Computed values

monoclinic Co3Sn4 in C2/m
functional: r²SCAN
volume of the unit cell (14 atoms): 251.2 Å³

orthorhombic ZrNbN2 in Pmma
functional: PET-OMat-S (machine-learned potential)
cell volume V: 92.07 Å³
number of formula units Z: 2

beta-Si3N4 in P63/m
functional: GGA-PBE
unit-cell volume (14 atoms): 148.7 Å³

triclinic K2Cd(SeO4)2·2H2O in P-1
functional: r²SCAN
unit cell volume (38 atoms): 498.6 Å³